Compound; Symmetry; Case; Method; Maximum S²σ/τ at 300 K for abs(S) ≥ 100 μV/K [×10¹⁰ W/(m K² s)]
PtSnO4; I41md, No. 109; electrons as charge carriers; HSE06+SOC; 5.8